Computed values

rutile germanium(IV) oxide, C_O defect | HSE06 (remark: further charges may be stable) | emission width at 300 K (hole capture at charge -1): 0.65 eV